DFT results

Crystal & Space group & Functional & Result \\
\hline
RuGa2 & Fddd & PET-OMat-S (machine-learned potential) & volume of the unit cell (Z = 8) 347.7 Å³ \\
LaZr2W3Os3 & P-3m1 & r²SCAN & cell volume V 332.3 Å³; number of atoms in the cell 18 \\
MgCdSn$_{2}$S$_{6}$O$_{24}$ & R3 & r²SCANh & unit cell volume (hexagonal axes, 102 atoms) 1394 Å³; volume per atom 13.67 Å³ \\
WTaN$_{2}$ & P$\bar{6}$m2 & r²SCAN & cell volume V (4 atoms) 42.10 Å³ \\
Al₂BiTi₃ & #129 & r²SCAN & volume of the conventional unit cell (Z = 2) 241.3 Å³ \\
Ga$_{6}$As$_{5}$N & P31m & HSE & volume of the conventional unit cell 245.8 Å³; number of atoms in the cell 12 \\
GaAuNa$_{4}$ & I4/mcm & r²SCAN+rVV10 & unit cell volume 609.6 Å³; number of formula units Z 4; volume per atom 25.40 Å³ \\
Al$_{2}$La$_{2}$ZnMg & Immm & r²SCAN & cell volume V 300.2 Å³; number of formula units Z 2 \\
Bi$_{2}$Sb$_{2}$Se$_{3}$Te$_{3}$ & Cm & PET-OMat-S+D3(BJ) (machine-learned potential) & volume of the conventional unit cell 600.2 Å³; number of formula units Z 2 \\
Sn$_{2}$Ru & Fm$\bar{3}$m & GGA-PBE & conventional cell volume (Z = 4) 262.6 Å³ \\
ZnS (zinc(II) sulfide) & P6$_{3}$mc & Stillinger-Weber (force field) & cell volume V (Z = 14) 553.1 Å³; volume per atom 19.75 Å³ \\
PtY$_{2}$Te$_{2}$ & P$\bar{3}$m1 & GGA-PBE & unit-cell volume 169.7 Å³; number of atoms in the cell 5 \\
CoIr$_{2}$Hf$_{4}$ & R$\bar{3}$m & GGA-PBEsol & unit-cell volume (hexagonal axes, Z = 3) 382.8 Å³ \\
Zr$_{4}$SO$_{3}$H$_{4}$Br$_{4}$ & R3m & rev-vdW-DF2 & unit cell volume (hexagonal axes) 784.4 Å³; number of formula units Z 3 \\
RaGeAs2 & C2/c & HSE06+D3 & unit cell volume 1797 Å³; number of formula units Z 16; volume per atom 28.08 Å³ \\
Ca2TiZrO6 & P4/mcc & SevenNet-l3i5 (machine-learned potential) & conventional cell volume 251.7 Å³; number of formula units Z 2; volume per atom 12.59 Å³ \\